DFT (r2SCAN) gives Ti₂PdC (P6₃/mmc, #194) a perceptual lightness L* of 73, a redness (a*) of -2, a CIE b* of 0.00 and a CIE 1976 a,b chroma of 2.
r²SCAN with HSE06 band edges gives the Hᵢ defect in Ag₂SiSe₃ (P2₁/c, #14) (in the growth that favours it most) a defect formation energy of the +1 charge state for EF at the valence band edge of 0.56 eV and a defect formation energy of the -1 charge state for EF at the valence band edge of 2.26 eV.
DFT (r2SCAN) predicts that AgGeBO₄ (I-4, #82) has a C16 of -0.7 GPa.
a dielectric-dependent hybrid+SOC predicts that CaZrO3/K0.5Ag0.5TaO3 on KTaO3(001) has an Ev(CaZrO₃) - Ev(K₀.₅Ag₀.₅TaO₃) of -0.585 eV, a calculated Eg(CaZrO₃) of 6.178 eV and a calculated Eg(K₀.₅Ag₀.₅TaO₃) of 3.576 eV.
DFT (r2SCAN) gives Nb₂V₃W (R-3m, #166) a real part of the dielectric constant at a wavelength of 633 nm of 4.9 and an absorptive part ε2 of the complex permittivity for 633 nm light of 38.
r²SCAN+rVV10 gives glassy 78.8HfO₂-21.2Nb₂O₅ (mol%) (remark: a learned potential made the glass) an average Born effective charge of Hf of 5.25 e, an average Born effective charge of Nb of 5.90 e and an average Born effective charge of O of -2.52 e.
r²SCAN shifted to the HSE06 gap gives Cu2MgCr4S8 (R-3m) a calculated onset–gap separation (E_onset − E_gap) of 0.68 eV, a direct absorption onset at α = 10 μm⁻¹ of 2.20 eV, a direct contribution to the absorption coefficient at 589 nm of 6.6 per μm and an ideal solar cell efficiency for a 0.5 μm thick absorber with direct absorption only of 14.4 %.
DFT (r2SCAN) predicts that ZnPdF₆ (R-3, #148) (at 600 K) has a grain-interior phonon thermal conductivity parallel to a at 100 nm grain size of 2.6 W/(m K), a single-grain lattice thermal conductivity κl (b axis, 100 nm grain) of 2.6 W/(m K) and a κL along c in a single 100 nm grain of 3.6 W/(m K).